Computed values

an estimate of Ce³⁺'s light (r2SCAN+U ΔSCF and a learned potential's force constants, scaled to measurement) gives Ca$_3$MgHfSi$_3$O$_{12}$ (Ia$\bar{3}$) an estimated Ce³⁺ 5d–4f photoluminescence (PL) energy of 2.40 eV.